Simulation summary

Formula, Space group, System, Functional, Remark, Result
Cs3BiSe3, P213, -, r2SCAN+rVV10, without LO-TO splitting, highest zone-center phonon 197 cm-1
Hg4ZnSeTe4, I-4, "neutral Te interstitial, 30-atom cell, from the pure elements", HSE06, doubtful: it includes the strain energy of another functional's geometry, formation energy 1.83 eV